* ZnMnO3 (Pnma, orthorhombic): r2SCAN+U spacing between the uppermost valence band and the next one of like spin 0.04 eV
* Rb2Mg3NpF12 (R-3m): r2SCAN spacing between the uppermost valence band and the next one of like spin 0.00 eV, depth of the opposite-spin valence-band top below the VBM 1.94 eV